Calculated properties

Mn6SbO12 [R-3]
functional: r²SCAN+U
number of electrons in occupied 2p states per O atom: 5.0
oxygen 2p band centre (filled states only, Fermi level at zero): -3.79 eV